Computed values

YAlN2 [#141] / LDA / cell volume 183.7 Å³ / number of atoms in the cell 16
Ti3V3Ge5 [#12] / r²SCAN / cell volume V 649.9 Å³ / number of formula units Z 4
La3CuGe3 [#44] / r²SCAN / cell volume 350.6 Å³ / number of formula units Z 2 / volume per atom 25.04 Å³
LiZnVO4 [#74] / r²SCAN / unit cell volume (28 atoms) 281.1 Å³
LuScCu2O2Te2 [#99] / optPBE-vdW / unit cell volume 143.7 Å³ / number of atoms in the cell 8
Y2CdSe4 [#156] / LDA / unit cell volume (Z = 1) 221.5 Å³ / volume per atom 31.64 Å³
Tl2AgScCl6 [#12] / r2SCAN+rVV10 / volume of the unit cell 523.4 Å³ / number of formula units Z 2
Cs3BiO4 [#44] / PBEsol / cell volume V (Z = 2) 437.2 Å³
LiZn8Al21Te40 [#81] / HSE06 / volume of the unit cell (70 atoms) 2182 Å³
ZrMoH [Amm2] / revPBE / conventional cell volume (Z = 2) 81.54 Å³
AuAg [#166] / MACE-MPA-0 (machine-learned potential) / cell volume (hexagonal axes) 107.7 Å³ / number of formula units Z 3
BaAgAuS2 [#67] / PBEsol / unit cell volume 443.2 Å³ / number of atoms in the cell 20 / volume per atom 22.16 Å³
MnCuGa [#194] / r²SCAN / volume of the unit cell (6 atoms) 81.50 Å³
Mg2Al3Si5 [#6] / r²SCAN / cell volume V 188.1 Å³ / number of formula units Z 1
TiTa [#129] / r²SCAN / volume of the conventional unit cell (Z = 2) 71.28 Å³
L12 ScPt3 [Pm-3m] / PET-OMATPES (a learned potential that was trained on r2SCAN), at its own relaxed structure and not DFT's / unit cell volume 63.24 Å³ / number of atoms in the cell 4
Ti2Co2GeTe [#122] / r²SCAN / cell volume (Z = 4) 375.4 Å³
Ti2WNi [P4/mmm] / rVV10 / unit cell volume 60.55 Å³ / number of atoms in the cell 4
Cu2SnSiO6 [Pmm2] / N12 (remark: not the ground state) / volume of the conventional unit cell 126.0 Å³ / number of formula units Z 1
HfS [#194] / HSE06 / conventional cell volume (4 atoms) 67.38 Å³
InBO3 [#5] / r²SCAN / unit cell volume 609.6 Å³ / number of formula units Z 12 / volume per atom 10.16 Å³
TiMoC2 [#160] / r²SCAN / cell volume V (hexagonal axes, 12 atoms) 123.1 Å³
TiAuAl [P-6m2] / HSE06 / volume of the unit cell 49.17 Å³ / number of formula units Z 1 / volume per atom 16.39 Å³
InNbO4 [#14] / PBE / unit-cell volume 140.0 Å³ / number of atoms in the cell 12
oP10-FeB4 / PBE / conventional cell volume (Z = 2) 72.02 Å³
NbCo2Pt [Fm-3m] / optB88-vdW / cell volume (16 atoms) 215.3 Å³
MnNi3 [#166] / PET-OMat-S (machine-learned potential) / cell volume V (hexagonal axes) 135.0 Å³ / number of formula units Z 3 / volume per atom 11.25 Å³
NpPt [Cmcm] / LDA / unit cell volume (8 atoms) 166.0 Å³
BiCdO2I [#12] / r2SCAN+rVV10 / cell volume V 436.6 Å³ / number of formula units Z 4
Ru2GeSi [#123] / PBE / conventional cell volume 53.32 Å³ / number of formula units Z 1
monoclinic RhBi2 / PBEsol / volume of the conventional unit cell 290.2 Å³ / number of formula units Z 4 / volume per atom 24.19 Å³
Y9Ga5S21 [R3] / r²SCAN / cell volume V (hexagonal axes) 4456 Å³ / number of atoms in the cell 210 / volume per atom 21.22 Å³